{"compound": "Cu3Au-type Pt3Sn", "method": "r2SCAN+rVV10", "magnetic moment [μB/formula unit]": 0.00}
{"compound": "cubic K2MnF6", "method": "r2SCAN", "magnetic moment per formula unit [μB]": 0.00}
{"compound": "ScInS3", "space_group": "I4_1/amd", "method": "HSEsol", "total spin moment per formula unit [μB]": 0.00}
{"compound": "La4NiSi5O18", "space_group": "Pm", "method": "r2SCAN", "remark": "the magnetic order is undecided", "magnetic moment [μB per formula unit]": 4.00}